1. Mo2WRuCN [C2]: SOGGA unit cell volume (Z = 2) 140.5 Å³